crystal; functional; remark; result
AlSc/a-HfSiO4 interface; DFT-r2SCAN; "a learned potential made the glass; this method failed a lab check: effective work function on HfO₂"; effective work function 3.730 eV
Ta3Ba/a-ZrO2 interface; DFT-r2SCAN; "a learned potential made the glass; this method failed a lab check: effective work function on HfO₂"; effective work function 3.58 eV
Bi/a-HfO2 interface; DFT-r2SCAN; "a learned potential made the glass; this method failed a lab check: effective work function on HfO₂"; effective work function 4.415 eV
Al3Ta on amorphous ZrO2; DFT-r2SCAN; "a learned potential made the glass; this method failed a lab check: effective work function on HfO₂"; effective work function 3.647 eV
crystalline Cu on amorphous ZrO2 with 2 O/nm² between them; DFT-r2SCAN; "a learned potential made the glass; this method failed its lab check"; effective work function 4.862 eV
Pt3Pb/a-Al2O3 interface; DFT-r2SCAN; "a learned potential made the glass; this method failed a lab check: effective work function on HfO₂"; effective work function 4.713 eV
Pt3Co on amorphous HfSiO4; DFT-r2SCAN; "a learned potential made the glass; this method failed a lab check: effective work function on HfO₂"; effective work function 5.32 eV
TaY/a-ZrO2 interface; DFT-r2SCAN; "a learned potential made the glass; this method failed a lab check: effective work function on HfO₂"; effective work function 3.52 eV
crystalline Ir3Ni/a-Al2O3 interface; DFT-r2SCAN; "a learned potential made the glass; this method failed its lab check"; effective work function 5.066 eV
crystalline Ta3TiN4/a-ZrO2 interface, interfacial oxygen 7 nm⁻²; DFT-r2SCAN; "a learned potential made the glass; this method failed its lab check"; effective work function 4.905 eV
Ru3Pt/a-Al2O3 interface; DFT-r2SCAN; "a learned potential made the glass; this method failed a lab check: effective work function on HfO₂"; effective work function 4.88 eV
crystalline Zr3NbN4/a-Al2O3 interface; DFT-r2SCAN; "a learned potential made the glass; this method failed its lab check"; effective work function 3.092 eV
Co3Cr/a-SiO2 interface; DFT-r2SCAN; a learned potential made the glass; "effective work function 4.207 eV; work function of the parted electrode 4.309 eV; unrelaxed work of separation 1.243 J/m²"
crystalline Ta/a-HfO2 interface, interfacial oxygen 4.5 nm⁻²; DFT-r2SCAN; "a learned potential made the glass; this method failed its lab check"; effective work function 3.696 eV
AlTi/a-Al2O3 interface; DFT-r2SCAN; "a learned potential made the glass; this method failed a lab check: effective work function on HfO₂"; effective work function 3.757 eV
crystalline Ru3Re on amorphous Al2O3; DFT-r2SCAN; "a learned potential made the glass; this method failed its lab check"; effective work function 4.790 eV
HfMo on amorphous ZrO2; DFT-r2SCAN; "a learned potential made the glass; this method failed a lab check: effective work function on HfO₂"; effective work function 3.74 eV
crystalline Nb3AlN4/a-Al2O3 interface; DFT-r2SCAN; "a learned potential made the glass; this method failed its lab check"; effective work function 4.135 eV